Simulation summary

- MoN (P6$_3$/mmc), under 4.5 GPa: r²SCAN change in volume -1.180 %
- Ti$_4$RuFe$_3$ (I4/mmm), under 8 GPa: r²SCAN change in volume -3.484 %
- ScBiSbInO$_6$ (R3), under 8 GPa: r²SCAN change in volume -11.79 %
- Y4Ir3Au (P4/mmm), at 1.5 GPa: r²SCAN change in volume -1.183 %
- PdAu2Zn2 (R-3m), at 1.5 GPa: r²SCAN change in volume -1.059 %